Tl3In3CrCl8 (C2/m) was studied in r²SCAN+U+rVV10, where its cell volume equals 978.6 Å³ and its number of atoms in the cell equals 30.

TlLuO2 (R-3m) was studied in DFT (r2SCAN), where its unit cell volume (hexagonal axes) equals 193.4 Å³ and its number of atoms in the cell equals 12.